Computed values

CsW(O2)F5 (space group Cm) was studied in r2SCAN+rVV10, where its volume equals 16.5 Å³ per atom.
a Sc3Si5/Cd2SeTe(001) Schottky junction was studied in r2SCAN with HSE06 band edges (remark: this method failed a lab check: a barrier's change between two contacts on one III–V crystal; this method failed a lab check: a barrier's change between two nitrides or other such compounds on Si or Ge), where its electron barrier equals -0.26 eV and its hole barrier equals 1.35 eV.
Within r2SCAN+rVV10, the (001) surface of BaSb2Te4 (space group Pnma) is found to have a surface energy of 0.37 J/m².
Within r2SCAN meta-GGA, the Sr-Ga-Sn compound Sr3Ga4Sn4 (space group Immm) is found to have a unscreened plasma energy of free electrons of 4.03 eV, a least unscreened plasma energy over polarisations of 1.27 eV, a lowest plasmon of 11.92 eV, a sunlight absorbed by an opaque piece of 43 %, a daylight through a 10 nm film of 21 % and a width of hyperbolic range of 0.00 eV.